First-principles data

When KTl2RhCl6 (space group P21/c) is calculated with r²SCAN+rVV10, the conventional cell volume is 543.0 Å³, the number of atoms in the cell is 20 and the volume per atom is 27.15 Å³.

We ran r²SCAN+rVV10 on KTlIn2Cl8 (space group I-4) and found that its conventional cell volume is 708.2 Å³, its number of formula units Z is 2 and its volume per atom is 29.51 Å³.

When HfTaGa (space group Fmmm) is calculated with mBEEF, the conventional cell volume is 420.5 Å³ and the number of atoms in the cell is 24.

We ran PBE+U on KNaNiF4 (space group Fmm2) and found that its conventional cell volume is 412.8 Å³ and its number of atoms in the cell is 28.

We ran r²SCAN+rVV10 on RbZn4Sb3 (space group P4/mmm) and found that its conventional cell volume (Z = 1) is 210.9 Å³ and its volume per atom is 26.36 Å³.

We ran LDA on Al2B2N3P (space group Cm) and found that its conventional cell volume (Z = 2) is 167.9 Å³ and its volume per atom is 10.49 Å³.

We ran PBEsol on Hf3Zr2TiAu3Cu3 (space group Cmm2) (remark: doubtful: it relaxed to a cell whose proportions differ from the given one's by over 8%) and found that its conventional cell volume is 417.4 Å³ and its number of formula units Z is 2.

When SrPt2GeSi (space group P4/nmm) is calculated with r²SCAN, the conventional cell volume is 189.6 Å³, the number of formula units Z is 2 and the volume per atom is 18.96 Å³.

We ran optB88-vdW on LaYSbAs (space group R3m) and found that its conventional cell volume (hexagonal axes) is 358.4 Å³ and its number of atoms in the cell is 12.

When Au2CuIn3 (space group P-3m1) is calculated with PBE, the conventional cell volume is 262.2 Å³, the number of atoms in the cell is 12 and the volume per atom is 21.85 Å³.

We ran r²SCAN on CdHg3Te4 (space group I-42m) and found that its conventional cell volume is 567.0 Å³, its number of formula units Z is 2 and its volume per atom is 35.44 Å³.

We ran r²SCAN on Y2Sc4Al3C3 (space group C2/c) and found that its conventional cell volume (48 atoms) is 879.4 Å³ and its volume per atom is 18.32 Å³.